With r²SCAN+DMFT at 600 K with a fixed double counting, we obtain for L21 Fe2GaTi a daylight transmittance of a metal's 10 nm film by DMFT of 16 %, a paramagnet's gap in DMFT's optics of 0.0 eV, a weight of the conductivity under 0.5 eV by DMFT, as a share of the bands' of 76 %, an absorption coefficient at 5000 nm by DMFT of 22.4 per μm, a reflectance at 5000 nm by DMFT of 84 % and a solar absorptance of a flat surface by DMFT of 41.5 %.
With r²SCAN+DMFT at 600 K with no U on the anions and a fixed double counting, we obtain for Mn7N2Pt [P4/mmm] a daylight transmittance of a metal's 10 nm film by DMFT of 27 %, a paramagnet's gap in DMFT's optics of 0.0 eV, a weight of the conductivity under 0.5 eV by DMFT, as a share of the bands' of 39 %, an absorption coefficient at 5000 nm by DMFT of 21.6 per μm, a reflectance at 5000 nm by DMFT of 79 % and a solar absorptance of a flat surface by DMFT of 42.6 %.